DFT results

Formula & Symmetry & Functional & Stiffness coefficient c$_{11}$ [GPa] & Stiffness coefficient c$_{12}$ [GPa] & Stiffness coefficient c$_{13}$ [GPa] & Stiffness coefficient c$_{22}$ [GPa] & Stiffness coefficient c$_{23}$ [GPa] & Stiffness coefficient c$_{33}$ [GPa] \\
\hline
TiMnFe$_2$Ir$_2$Al$_2$ & C2, #5 & DFT (r2SCAN) & 231 & 155 & 108 & 172 & 148 & 279 \\